[HSE] K2CuRhCl6 (Fm-3m): calculated min. direct gap = 2.06 eV, calculated E_gap with SO coupling = 1.44 eV